Calculated properties

## C7H9N (C2/c)
HSE06 results
theoretical energy gap: 4.72 eV

## Fe13Si3 (Amm2)
r2SCAN results
d(log moment)/d(log volume): 0.77
incompressibility K: 170 GPa

## GaAl5Sb2As4 (P-4m2)
r2SCAN+rVV10 results
atomic volume: 24.6 A^3/atom

## SrCr2P2 (I4/mmm)
r2SCAN results
interband part of Im ε(ω) at a photon energy of 3 eV: 9.0
interband part of Im ε(ω) at a photon energy of 5 eV: 7.5

## AsF3 (Pna21)
r2SCAN+rVV10 results
single-crystal elastic constant C44: 3.3 GPa
single-crystal elastic constant C55: 7.2 GPa
single-crystal elastic constant C66: 10.4 GPa

## Sc3Zr5N8 (R-3m)
r2SCAN results
L*: 91
a* coordinate in CIELAB color space: -14
color parameter b*: 83
C* value in CIELAB color space: 85

## V3Ru4Ge (Pmmm)
r2SCAN results
mean ε2 over 800–2500 nm (interband only, no Drude term): 36

## TaTi2SiC4 (P3m1), -4.5% biaxial strain in the (10-10) plane
vdW-DF3-opt2 results
electronic density of states near the Fermi level (within about 0.2 eV): 0.267 states/eV per atom
strain energy per atom: 50.25 meV/atom
mean in-plane normal stress in the tension-positive convention: -14.01 GPa

## TiNb2Ru5B2 (P4/mbm)
r2SCAN results
single-crystal elastic constant C11: 478 GPa
single-crystal elastic constant C12: 198 GPa
single-crystal elastic constant C13: 160 GPa
single-crystal elastic constant C33: 522 GPa
single-crystal elastic constant C44: 151 GPa
single-crystal elastic constant C66: 169 GPa

## NaAg2GaF8 (C2/m)
HSE06 results
theoretical smallest direct band-gap energy Eg,dir: 2.86 eV

## Rb2Mg3Te4 (Pm)
r2SCAN+rVV10 results
maximum longitudinal piezoelectric stress coefficient: 0.25 C/m2
maximum electromechanical coupling coefficient k_t²: 2.4 %

## LaRh2GeBi (P4/nmm)
r2SCAN results
occupation n_6p per Bi atom: 3.2
occupied Bi 6p band center relative to the Fermi level: -3.63 eV

## Y6AsN2S2 (C2/m)
r2SCAN results
minimum Y–N interatomic distance: 2.48 Å
minimum Y–S interatomic distance: 2.69 Å
minimum Y–As interatomic distance: 2.73 Å

## Sr2PtZn3 (Cm)
r2SCAN results
elastic shear modulus: 14 GPa
Young's modulus: 38 GPa

## Sc6PTe5 (C2/m)
r2SCAN results
enthalpy of formation: -1.42 eV atom⁻¹

## zircon-type YVO4, antisite yttrium on the vanadium sublattice
DD-RSH-CAM results
trap level Et − Ev (4+/2+): 1.74 eV
trap depth Ec − Et (4+/2+): 4.57 eV
trap level Et − Ev (2+/+): 2.55 eV
trap depth Ec − Et (2+/+): 3.76 eV

## NbPd2 (Immm)
WC results
electronic density of states near the Fermi level (within about 0.2 eV): 0.617 states/eV per atom
average electron speed at the Fermi level: 5.492 10⁵ m/s

## Na2Cu4S3 (C2/m), Na vacancy, site 4i at 0.31 0 0.16, in the growth that favours it most
r2SCAN with HSE06 band edges results
E_form (EF at midgap): 0.16 eV

## Mo2CrNiN (P4/mmm)
MN15-L results
electronic density of states near the Fermi level (within about 0.2 eV): 0.939 states/eV per atom

## Y4AgS2 (Cmcm)
r2SCAN results
absorption cross section per unit volume of a small sphere in water from 400 to 700 nm: 26 μm²/μm³
absorption cross section per unit volume of a small sphere in water from 700 to 1350 nm: 8.8 μm²/μm³

## Sr6Sc2Al4O15(100) (C2), Sr-terminated, with O beneath, from the bulk band edges
r2SCAN results
surface electron affinity: -2.07 eV

## Ti3Al(0001)/LaGa2(0001)
r2SCAN+rVV10 results
work per unit area to separate the interface into two free surfaces: 3.30 J m-2
closest atomic contact across the interface: 2.57 Å
work function of Ti3Al minus that of LaGa2: 0.0412 eV

## ZrTi2PtN (P4/mmm)
r2SCAN results
interband part of Im ε(ω) at a photon energy of 0.5 eV: 38
interband part of Im ε(ω) at a photon energy of 0.75 eV: 33
interband part of Im ε(ω) at a photon energy of 1 eV: 31
interband part of Im ε(ω) at a photon energy of 1.25 eV: 28
interband part of Im ε(ω) at a photon energy of 1.5 eV: 25
interband part of Im ε(ω) at a photon energy of 2 eV: 17

## 2H-WTe2 (P63/mmc)
r2SCAN+rVV10 results
compression modulus: 40 GPa